r2SCAN+rVV10, from the Fermi surface predicts that orthorhombic Ba₃Hg₁₀In intermetallic (No. 71) has an average plasma frequency of 2.98 eV. PBE, from the Fermi surface gives Fe3Ge (Fm-3m) an average plasma frequency of 4.43 eV. r2SCAN, from the Fermi surface predicts that orthorhombic lithium calcium germanide LiCaGe₂ (No. 62) has an average plasma frequency of 2.78 eV. r2SCAN+rVV10, from the Fermi surface predicts that tetragonal Na₂LaPdBi₄ intermetallic (No. 129) has an average plasma frequency of 4.81 eV. r2SCAN+rVV10, from the Fermi surface gives tetragonal IrPtBe₃ intermetallic (No. 107) an average plasma frequency of 5.41 eV. PBEsol, from the Fermi surface gives tetragonal NbGeSb (No. 129) an average plasma frequency of 2.21 eV. r2SCAN+rVV10, from the Fermi surface gives hexagonal Zr₃AsTe₃ (No. 176) an average plasma frequency of 1.94 eV. r2SCAN+rVV10, from the Fermi surface gives monoclinic YCI (No. 12) an average plasma frequency of 2.94 eV.